DFT results

1. AlYO₂S in P4mm, lattice fixed to that of BiAlO₂S: HISS calculated band gap 5.15 eV
2. GaIrCaSrO₆ in Cm, uniaxial strain ε = -2% along [001]: r2SCAN largest spin moment on one atom 1.103 μB, energy relative to the unstrained cell 3.226 meV/atom, uniaxial stress, positive in tension -4.274 GPa
3. CuCo in P3̄m1, double counting: fixed, bands: r2scan, kelvin: 600: r²SCAN+DMFT at 600 K with a fixed double counting, paramagnetic paramagnet's gap by DMFT 0.0 eV, paramagnet's largest lasting local moment along one axis by DMFT 0.55 μB, largest instantaneous local moment along one axis by DMFT 1.53 μB
4. GaInTi₄N₂ in P6̄m2: r2SCAN resistivity times mean free path along worst axis 23.6 ×10⁻¹⁶ Ω m²
5. K₃ClBr₂ in P3̄m1, 1.5 GPa: r²SCAN+D4 static permittivity 4.3
6. Fe₃Mn₃MgP₄ in P6̄m2: r2SCAN absorption of a small sphere in water (400 to 700 nm) 13 μm²/μm³, absorption of a small sphere in water (700 to 1350 nm) 4.6 μm²/μm³
7. Fe₄TmGe₂ in Pnnm: r2SCAN mean Bader basin volume (Tm) 15.0 Å³, mean Bader basin volume (Fe) 12.9 Å³, mean Bader basin volume (Ge) 18.4 Å³
8. C₆H₉N₃S₂ in P2₁: HSE12s mean electron mass 1.67 m_e
9. CaGeSi in C2/m: r2SCAN reflectance (450 nm) 50 %, reflectance (550 nm) 45 %, reflectance (633 nm) 42 %, reflectance (650 nm) 42 %
10. NaFeAmWO6 in P21: r²SCAN+U electrons per atom (filled shells, Fe 3d) 6.1, band centre from the valence band top (filled shells, Fe 3d) -3.70 eV, electrons per atom (filled shells, Am 6d) 1.1, band centre from the valence band top (filled shells, Am 6d) -4.87 eV, electrons per atom (filled shells, Am 5f) 6.2, band centre from the valence band top (filled shells, Am 5f) -0.83 eV
11. chalcopyrite copper gallium ditelluride, point defect Ni_Cu, optimal growth conditions for forming the defect: r²SCAN+rVV10 with HSE06 band edges formation energy with Fermi level in mid gap 0.55 eV
12. Sn₄Au₆Ba in P6̄: r2SCAN mean Bader charge (Ba) 1.38 e, mean Bader charge (Au) -0.65 e, mean Bader charge (Sn) 0.64 e
13. La₂ON in P3̄m1: r2SCAN absorption of a small sphere in water (400 to 700 nm) 7.9 μm²/μm³, absorption of a small sphere in water (700 to 1350 nm) 13 μm²/μm³
14. Ga₂Ir₂Sr in Fddd: r2SCAN permittivity at 633 nm (ε1) 3.5, permittivity at 633 nm (ε2) 14
15. GaPd₃Mg in Cmcm: r2SCAN energy of formation -0.64 eV/atom
16. PtLaSi₂ in Cmcm: r2SCAN highest mode slope 5.9 cm-1/GPa, highest mode Gruneisen parameter 1.98, least Gruneisen parameter of modes from 50 cm-1 0.5, bulk modulus 124 GPa
17. eta-carbide-type Zn₃Zr₃O: r2SCAN shear modulus 79.3 GPa, Young's modulus 199 GPa, Poisson ratio 0.25, density 7.32 g/cm³, hydrostatic bulk modulus 134 GPa, universal anisotropy index 0.00
18. P-3m1 ZrSe2(0001) on P-3m1 Mg3Sb2(0001): r²SCAN+rVV10 work of separation 0.533 J/m², shortest distance across 2.79 Å, interface dipole 1.51 eV
19. MoTa₂S₂Se₄ in P3m1: r2SCAN calculated band gap 0.00 eV
20. BaLa2Mg9 in R-3m: r2SCAN (remark: metallic, and in good metals electrons carry most of the heat) bulk over shear modulus 1.79, longitudinal sound speed 4.33 km/s, transverse sound speed 2.45 km/s, mean sound speed 2.72 km/s, Debye temperature 264 K, minimum lattice thermal conductivity 0.55 W/(m K)
21. HfSe₂/MoTeS van der Waals heterostructure: r²SCAN+rVV10 with HSE06 band edges (remark: this method failed a lab check: barrier for holes) hole barrier from the lower sheet into the upper -0.343 eV
22. Y2Pd2Al in C2/c: r2SCAN net moment 0.00 μB/atom
23. MgCdS₂ in R3m: HSE06 volume 24.1 Å³/atom
24. BaSrAu3 in Cmcm: r2SCAN bulk modulus 47 GPa
25. V₃IBr₇ in Cm: r²SCAN+U+rVV10 magnetisation 0.26 T
26. InLa₂F₂ in I4/mmm: r2SCAN mean Bader basin volume (La) 23.0 Å³, mean Bader basin volume (In) 41.3 Å³, mean Bader basin volume (F) 12.9 Å³
27. Al₂SeSBr₂ in Cm: r²SCAN+rVV10 energy above hull 17 meV/atom, cohesive energy 3.88 eV/atom, density 3.32 g/cm³
28. InRuO4 in P21/c: HSE06 calculated least direct gap 1.90 eV, calculated band gap with spin-orbit coupling 1.76 eV
29. ZnRh₃Mg₂Y₃ in Amm2: r2SCAN (remark: metallic, and in good metals electrons carry most of the heat) bulk over shear modulus 2.68, longitudinal sound speed 4.64 km/s, transverse sound speed 2.32 km/s, mean sound speed 2.60 km/s, Debye temperature 285 K, minimum lattice thermal conductivity 0.70 W/(m K)
30. barium orthothiosilicate in P2₁/m: PBEsol volume 26.0 Å³/atom
31. CuBiLa₂S₅ in Pnma: HSE06+SOC undoped Seebeck coefficient (900 K) -108 μV/K
32. Ba4LaRu3O12 in C2/m: r2SCAN elastic constant (C46) 2.9 GPa